First-principles data

| compound | symmetry | functional | result |
|---|---|---|---|
| HfYZn2 | P4/mmm | MS-B86bl | conventional cell volume 80.11 Å³; number of atoms in the cell 4 |
| ordered AlAs0.5Sb0.5 | P3m1 | DFT-LDA | unit cell volume 204.2 Å³; number of atoms in the cell 8 |
| CdF6LiZn | P4_2nm | r2SCAN meta-GGA | unit cell volume 216.4 Å³; number of atoms in the cell 18 |
| CoGaNi6 | R-3m | r2SCAN meta-GGA | cell volume (hexagonal axes) 1040 Å³; number of atoms in the cell 96 |
| pyrophanite (MnTiO3) | R-3 | DFT-LDA | unit cell volume (hexagonal axes, Z = 6) 301.5 Å³; volume per atom 10.05 Å³ |
| Te2IBr | C2/m | r2SCAN+D4 | cell volume 600.5 Å³; number of atoms in the cell 16 |
| ordered Hf0.5Ti0.5O2 | I-4m2 | r2SCAN meta-GGA | unit cell volume (12 atoms) 152.5 Å³ |
| AsBiO5 | Cc | r2SCAN+rVV10 | volume of the conventional unit cell (Z = 4) 340.2 Å³ |
| AuCuInSb | P3m1 | r2SCAN meta-GGA | cell volume 82.78 Å³; number of atoms in the cell 4 |
| Sb2SeTe2 | R3m | PET-OMAD-S+D3(BJ) (machine-learned potential) | volume of the unit cell (hexagonal axes, 15 atoms) 417.7 Å³ |
| Cu4Pd5 | I4/mmm | r2SCAN meta-GGA | volume of the unit cell 243.2 Å³; number of formula units Z 2 |
| CuPd2Zn | P-1 | HSE06 hybrid DFT | unit-cell volume 56.36 Å³; number of atoms in the cell 4 |
| CuAu-I Ga0.5Al0.5As | - | DFT-LDA | unit cell volume (4 atoms) 88.64 Å³; volume per atom 22.16 Å³ |
| Cu2SSiTe3Zn | Cm | r2SCAN meta-GGA | unit-cell volume 386.7 Å³; number of formula units Z 2 |
| Mg5Pd3 | Cmmm | DFT (PBEsol) | conventional cell volume 267.0 Å³; number of formula units Z 2 |
| AlZn2 | P4/nmm | r2SCAN meta-GGA | conventional cell volume 89.40 Å³; number of formula units Z 2 |